Simulation summary

With GGA-PBEsol, we obtain for theta-Ni2Si in P63/mmc a cell volume V of 63.76 Å³ and a number of formula units Z of 2. Calculations on BaMgO2 in P3121 with LAK yield a cell volume V (12 atoms) of 207.5 Å³. Calculations on BaZnGa₂ in Cmcm, #63 with MACE-MPA-0 (machine-learned potential) yield a cell volume V of 383.5 Å³ and a number of formula units Z of 4. With optPBE-vdW, we obtain for ordered LiGa₀.₅Al₀.₅Se₂ in I4̄2m, #121 a cell volume V (16 atoms) of 378.4 Å³.